We ran rev-vdW-DF2 on YPt2Te6 (P-3m1, #164) and found that its magnetic moment per formula unit is 0.00 μB. When Pt2Sn (Pnma, #62) is calculated with r2SCAN, the net moment is 0.00 μB/formula unit. When CsCrO3Cl (R3m, #160) is calculated with PBE, the total magnetic moment is 0.00 μB/formula unit. When TiCuP (P4/nmm, #129) is calculated with r2SCAN, the total magnetic moment is 0.00 μB/formula unit.